First-principles data

crystal	symmetry	functional	result
Bi4MnGa7O18	P2	PBE+U	unit-cell volume 410.4 Å³; number of atoms in the cell 30
Ba2LuBiO6	C2/m	PBEsol	cell volume 307.2 Å³; number of formula units Z 2
TiTa2W3	P2/m	PBEsol	unit-cell volume 97.54 Å³; number of atoms in the cell 6; volume per atom 16.26 Å³
LiNiSn2	R3m	r2SCAN	conventional cell volume (hexagonal axes, 12 atoms) 234.7 Å³